We ran r2SCAN+rVV10 on tetragonal Sr2Sb in I4/mmm, No. 139 and found that its calculated band gap in the presence of spin-orbit coupling is 0.00 eV. We ran r2SCAN+rVV10 on Im-3m Mo (111)/R-3m Bi2Te2Se (0001) and found that its shortest distance across the interface is 2.79 Å. When monoclinic K2OsBr6 in C2/m, No. 12 is calculated with HSE, the calculated band-gap energy is 1.4 eV. When layered perovskite Li2La2Ti3O10 is calculated with r²SCAN (remark: without LO-TO splitting), the maximum zone-center phonon frequency (no LO-TO splitting) is 854 cm^-1.